DFT results

| formula | space group | theory | logarithmic average phonon frequency ω_log in r2SCAN [meV] | λL (clean limit, r2SCAN) [nm] | ξ_clean (r²SCAN) [nm] | r2SCAN-calculated λ × mean-squared phonon energy [meV²] |
|---|---|---|---|---|---|---|
| LiPdCuSi (lithium palladium copper silicide) | F-43m | r2SCAN meta-GGA | 14.9 | 29 | 1406 | 211 |